{"formula": "ordered MgSiP0.5Sb1.5", "sg": "C2", "xc": "PET-OMAD-S (machine-learned potential)", "conventional cell volume (16 atoms) [Å³]": 434.0, "volume per atom [Å³]": 27.12}
{"formula": "Mn4MoNb", "sg": "F-43m", "xc": "r²SCAN", "unit cell volume [Å³]": 342.0, "number of formula units Z": 4, "volume per atom [Å³]": 14.25}
{"formula": "In2S12Sc4SnZn", "sg": "P2_1", "xc": "r²SCAN", "conventional cell volume (Z = 2) [Å³]": 998.4}
{"formula": "Fe5Ir", "sg": "Cmmm", "xc": "PET-OMat-S (machine-learned potential)", "unit cell volume (12 atoms) [Å³]": 148.4, "volume per atom [Å³]": 12.36}
{"formula": "Br2ClNaSn", "sg": "P4/mmm", "xc": "GGA-PBE", "unit cell volume (5 atoms) [Å³]": 188.7, "volume per atom [Å³]": 37.74}
{"formula": "Co3Rh5", "sg": "P63/mmc", "xc": "GGA-PBEsol", "unit cell volume (Z = 2) [Å³]": 201.6, "volume per atom [Å³]": 12.60}
{"formula": "As4CaMgSi2", "sg": "I-4", "xc": "r²SCAN", "unit cell volume [Å³]": 383.5, "number of atoms in the cell": 16}
{"formula": "Pb2SnHgTe4", "sg": "P4/mmm", "xc": "GGA-PBEsol", "cell volume V (Z = 1) [Å³]": 250.5}
{"formula": "PbFCl-type FIPb", "xc": "rev-vdW-DF2", "volume of the unit cell (6 atoms) [Å³]": 159.2}
{"formula": "ordered Sn0.25Si0.75", "sg": "P-4m2", "xc": "optB88-vdW", "unit-cell volume (4 atoms) [Å³]": 96.03, "volume per atom [Å³]": 24.01}
{"formula": "defect chalcopyrite cadmium gallium telluride", "xc": "LDA", "unit cell volume [Å³]": 430.8, "number of atoms in the cell": 14}
{"formula": "AcNaOSe", "sg": "P4/nmm", "xc": "r²SCAN", "unit cell volume (Z = 2) [Å³]": 182.4}